Simulation summary

| crystal | symmetry | method | calculated band gap [eV] |
|---|---|---|---|
| CeVO4Cl | C2/m | r²SCAN | 1.37 |